Task: estimate the r2SCAN shifted to the HSE06 gap + spin-orbit coupling result for Ba3Pb2(BO3)3Cl in C2221, orthorhombic.
Answer: lowest photon energy with direct absorption coefficient α_dir ≥ 1 μm⁻¹ 4.20 eV, computed absorption onset energy minus bandgap 0.30 eV, lowest photon energy with direct absorption coefficient α_dir ≥ 10 μm⁻¹ 4.61 eV, α at 589 nm (direct transitions only) 0.00 per μm and ideal solar conversion efficiency of a 0.5 micron thick PV cell without phonon-assisted absorption 0.0 %

Q: What does PBEsol0 give for the yttrium indium chloride YInCl6 in C2, monoclinic?
A: The absorption edge at α = 10 μm⁻¹ is 5.994 eV, the reflectivity at 589 nm is 7.552 %, the optical constant n at 589 nm is 1.758, the Im(ñ) at 589 nm is 0.000, the optical constant n at 193 nm is 2.128 and the Im(ñ) at 193 nm is 0.384.

Task: estimate the r2SCAN + spin-orbit coupling result for the bismuth chromium oxide BiCrO3 in P21/c, monoclinic.
Answer: m_orb(Cr) for M ∥ b -0.035 μ_B

Task: estimate the DFT-r2SCAN result for the lithium cadmium platinum oxide Li3Cd2PtO6 in C2/m, monoclinic.
Answer: magnetization 0.088 T and Fermi-level spin polarization -89 %

Task: estimate the DFT-HSE06 result for Li4Al3Ge3O12I sodalite.
Answer: high-frequency dielectric constant ε_∞ 2.59, index of refraction 1.61, optical birefringence 0.000, reflectance in the transparent region below the gap 0.055 and electronic polarisability 27.5 Å³ per formula unit

Task: estimate the r2SCAN+rVV10 result for Tl2Y2ZrSe6 in C2/m.
Answer: selenium 4p band centre (filled states only, valence band top at zero) -2.47 eV

Q: What does DFT-r2SCAN give for the strontium platinum hafnium oxide Sr2PtHfO6 in C2/m, monoclinic?
A: The density is 8.27 g/cm3.

Q: What does PET-MAD-S 1.6 (machine-learned potential) give for TiTaWGa in F-43m?
A: The lowest Γ-point phonon frequency excluding acoustic modes (imaginary reported as negative) is 137.9 cm⁻¹.

Task: estimate the MACE-MPA-0 (machine-learned potential) result for MoIrPt8 intermetallic in P4/m, tetragonal.
Answer: E_f -0.1 eV atom⁻¹

Task: estimate the a search for hops corrected in HSE06 (with a learned potential, which alone relaxed some or all structures) result for the dysprosium hafnium oxide Dy2HfO5 in Cmcm, orthorhombic (remark: here with no correction for the supercell's size).
Answer: E_m(V_O) along the lowest-barrier path (HSE06) 1.03 eV

Q: What does DFT-r2SCAN give for Sr2Au2Ge in C2/m?
A: The incompressibility is 48 GPa.

Task: estimate the r2SCAN+rVV10 result for Sn3Bi intermetallic in Fm-3m, cubic.
Answer: occupation n_6p per Bi atom 2.9 and occupied Bi 6p band centre relative to E_F -3.15 eV